Computed values

Cs2RbCrOF5 [Fmm2] by r²SCAN+U → on-site magnetic moment m_Cr 1.62 Bohr magnetons, on-site magnetic moment m_O -0.14 Bohr magnetons